| compound | symmetry | functional | result |
|---|---|---|---|
| Sc4ZrIn5 | P4/mmm | r2SCAN | energy above hull 0.0 meV/atom; cohesive energy 3.91 eV/atom; states at Fermi level 0.50 per eV per atom; unenhanced Sommerfeld coefficient 11.9 mJ/(mol K²); density 6.33 g/cm³ |
| ScRuGe | Pnma | r2SCAN | energy above hull 77 meV/atom; cohesive energy 5.51 eV/atom; states at Fermi level 0.86 per eV per atom; unenhanced Sommerfeld coefficient 6.09 mJ/(mol K²); density 7.23 g/cm³ |
| Ta2NbSe2S4 | P3m1 | r²SCAN+rVV10 | energy above hull 22 meV/atom; cohesive energy 5.69 eV/atom; states at Fermi level 0.41 per eV per atom; unenhanced Sommerfeld coefficient 8.73 mJ/(mol K²); density 6.46 g/cm³; formation energy with spin-orbit coupling -1.117 eV/atom |
| Fe3Ge4 | C2/m | r2SCAN | energy above hull 89 meV/atom; cohesive energy 4.17 eV/atom; states at Fermi level 0.37 per eV per atom; unenhanced Sommerfeld coefficient 6.09 mJ/(mol K²); density 7.30 g/cm³ |
| VPd6Zn | P4/mmm | r2SCAN | energy above hull 0.0 meV/atom; cohesive energy 4.18 eV/atom; states at Fermi level 0.59 per eV per atom; unenhanced Sommerfeld coefficient 11.20 mJ/(mol K²); density 10.83 g/cm³ |
| Y5InSn2 | I4/mcm | r2SCAN | energy above hull 62 meV/atom; cohesive energy 4.39 eV/atom; states at Fermi level 0.52 per eV per atom; unenhanced Sommerfeld coefficient 9.92 mJ/(mol K²); density 5.70 g/cm³; formation energy with spin-orbit coupling -0.703 eV/atom |
| ZrPd6Bi | P4/mmm | r2SCAN | energy above hull 15 meV/atom; cohesive energy 4.60 eV/atom; states at Fermi level 0.41 per eV per atom; unenhanced Sommerfeld coefficient 7.76 mJ/(mol K²); density 11.72 g/cm³; formation energy with spin-orbit coupling -0.510 eV/atom |
| Sc6Sb3TeSe2 | C2/m | r2SCAN | energy above hull 46 meV/atom; cohesive energy 4.63 eV/atom; states at Fermi level 0.49 per eV per atom; unenhanced Sommerfeld coefficient 13.9 mJ/(mol K²); density 5.36 g/cm³; formation energy with spin-orbit coupling -1.371 eV/atom |
| AgAuSe | C2/m | r2SCAN | energy above hull 7 meV/atom; cohesive energy 3.07 eV/atom; states at Fermi level 0.06 per eV per atom; unenhanced Sommerfeld coefficient 0.45 mJ/(mol K²); density 9.22 g/cm³; formation energy with spin-orbit coupling -0.117 eV/atom |
| Ca3Ag2Au9 | Immm | r2SCAN | energy above hull 34 meV/atom; cohesive energy 3.56 eV/atom; states at Fermi level 0.25 per eV per atom; unenhanced Sommerfeld coefficient 8.1 mJ/(mol K²); density 11.82 g/cm³; formation energy with spin-orbit coupling -0.500 eV/atom |
| Y12Ni5In | Immm | r2SCAN | energy above hull 0.0 meV/atom; cohesive energy 4.49 eV/atom; states at Fermi level 0.95 per eV per atom; unenhanced Sommerfeld coefficient 40.1 mJ/(mol K²); density 5.47 g/cm³ |
| SrNi2Sn | R-3m | r2SCAN | energy above hull 76 meV/atom; cohesive energy 3.91 eV/atom; states at Fermi level 0.56 per eV per atom; unenhanced Sommerfeld coefficient 5.32 mJ/(mol K²); density 6.23 g/cm³; formation energy with spin-orbit coupling -0.322 eV/atom |